DFT results

* monoclinic Ga₂ZrF₆ (C2/m, No. 12): r2SCAN+rVV10 shifted to the HSE06 gap refractive index n_c at 589 nm 1.72, index of refraction along b at a wavelength of 589 nm 1.91, refractive index n along [100] at λ = 589 nm 2.21
* monoclinic Fe₈Co₂Si (C2/m, No. 12): r2SCAN + SOC orbital moment μ_L of Co for b-axis magnetisation 0.072 Bohr magnetons